* monoclinic Cu₂Al₂TeSe₃ (C2, #5), Si_Al defect: DD-RSH-CAM charge-state transition level (+1/0) referenced to the VBM 1.94 eV, charge-state transition level (+1/0) under the CBM 0.76 eV, charge-state transition level (0/−1) referenced to the VBM 2.03 eV, charge-state transition level (0/−1) under the CBM 0.67 eV
* tetragonal MgZnO₂ (magnesium zinc oxide) (P4/nmm, #129), (100) surface plane, 6.0 Å film: DFT (LDA) surface electron affinity (EA) 4.39 eV
* rhombohedral Ba₂Pd₆GeAs (R3̄m, #166): PET-OMat-S (machine-learned potential) lowest optical phonon frequency at Γ (imaginary shown as negative) 48.90 1/cm
* monoclinic C₁₁H₈O₃ (C2/c, #15): DFT-HSE06 calculated direct band gap 3.04 eV, calculated band gap in the presence of spin-orbit coupling 3.01 eV
* C15 LuFe₂: DFT-r2SCAN bare Drude plasma energy 3.74 eV, energy of the lowest-lying plasmon 15.83 eV, plasmonic quality factor −ε1/ε2 at 633 nm 0.07, solar energy absorption of an opaque layer 42 %, visible light transmission (VLT) through a 10 nm film 20 %, average interband ε₂ between 800 and 2500 nm 30
* orthorhombic La₃O₂N (Fddd, #70): DFT-r2SCAN density of states at the Fermi level 0.34 per eV per atom
* monoclinic Sr₂Ir₂Zn₃ intermetallic (C2/m, #12): DFT-r2SCAN hyperbolic spectral bandwidth Δ(ħω) 0.00 eV, average interband ε₂ between 800 and 2500 nm 38
* hexagonal BS (P6₃/mmc, #194): rev-vdW-DF2 density of states N(E) averaged over approximately EF ± 0.2 eV 0.187 states/eV per atom, average Fermi velocity 10.45 10⁵ m/s, structural energy difference relative to the R3̄m form 1287 meV/atom